First-principles data

We ran DFT-r2SCAN on Cd2SnPbPAs3 [P1] and found that its cell volume V is 227.3 Å³ and its number of atoms in the cell is 8. We ran DFT-r2SCAN on Nb2Ni3P4 [P-3m1] and found that its cell volume V is 124.8 Å³ and its number of formula units Z is 1. When AgIn2AsTe2 [I-4m2] is calculated with r²SCAN+rVV10, the cell volume V is 378.7 Å³ and the number of atoms in the cell is 12. We ran rVV10 on CH3BrClF [Pnma] and found that its cell volume V is 395.0 Å³ and its number of atoms in the cell is 28.